Simulation summary

Task: estimate the r2SCAN result for monoclinic UNpTiO₆ (Pc, monoclinic).
Answer: volume of the conventional unit cell 225.2 Å³ and number of atoms in the cell 18

Task: estimate the PET-OMat-S+D3(BJ) (machine-learned potential) result for triclinic Sn₄SiCGe₄ (P1, triclinic).
Answer: cell volume V 239.2 Å³, number of formula units Z 1 and volume per atom 23.92 Å³

Task: estimate the PET-MAD-S 1.6 (machine-learned potential) result for tetragonal GeO₂.
Answer: conventional cell volume (Z = 2) 55.88 Å³

Q: What does r2SCAN give for orthorhombic Sr₂RuIrIn₄ (Amm2, orthorhombic)?
A: The unit cell volume (Z = 2) is 389.3 Å³.

Task: estimate the optB86b-vdW result for rhombohedral InGa₃Sb₄ (R3m, rhombohedral).
Answer: unit-cell volume (hexagonal axes) 739.7 Å³ and number of formula units Z 3

Q: What does r2SCAN give for trigonal Ti₃Tc₂Pd (P3̄m1, trigonal)?
A: The unit cell volume (6 atoms) is 89.46 Å³.

Q: What does r2SCAN give for Fe15GaGe4 (P4/mmm)?
A: The cell volume is 244.6 Å³ and the number of atoms in the cell is 20.

Q: What does LDA give for tetragonal ZrNb₂Mo (P4/mmm, tetragonal)?
A: The volume of the conventional unit cell is 69.61 Å³, the number of formula units Z is 1 and the volume per atom is 17.40 Å³.

Q: What does PBEsol give for tetragonal RuNiAl₂ (P4/mmm, tetragonal)?
A: The volume of the unit cell is 50.10 Å³ and the number of formula units Z is 1.

Q: What does CHGNet 0.3.0 (machine-learned potential) give for antiperovskite Ca3PbO (Pm-3m)?
A: The unit cell volume is 117.1 Å³ and the number of atoms in the cell is 5.

Q: What does r2SCAN give for orthorhombic NbWSbP (Imm2, orthorhombic)?
A: The conventional cell volume is 143.0 Å³ and the number of formula units Z is 2.

Q: What does HISS give for Ta2Hf5 (I4/mmm)?
A: The unit cell volume is 303.9 Å³ and the number of atoms in the cell is 14.

Task: estimate the PBEsol result for tetragonal SnGe₅Si₂ (I4̄, tetragonal).
Answer: unit cell volume 374.0 Å³ and number of formula units Z 2

Q: What does r2SCAN give for tetragonal In₃BiTe₂ (I4/mmm, tetragonal)?
A: The unit cell volume is 364.9 Å³ and the number of atoms in the cell is 12.

Task: estimate the r2SCAN result for tetragonal Hf₂(BO₄)(AsO₄) (I4̄, tetragonal).
Answer: unit cell volume 226.8 Å³, number of atoms in the cell 24 and volume per atom 9.450 Å³

Q: What does PET-OMat-S (machine-learned potential) give for Ni4InGe3 (Im-3m)?
A: The unit cell volume (16 atoms) is 220.3 Å³ and the volume per atom is 13.77 Å³.